First-principles data

Task: estimate the r2SCAN+U with 0 eV on Fe result for SrCdFeGaO5 (space group #19) (u: Fe 0).
Answer: ΔG_OH* -0.05 eV